First-principles data

According to r2SCAN, Y2Pt3Al5 in Cmc2_1 has an average partial charge on yttrium by Bader partitioning of 1.68 e, an average partial charge on platinum by Bader partitioning of -3.62 e and an average partial charge on aluminum by Bader partitioning of 1.50 e.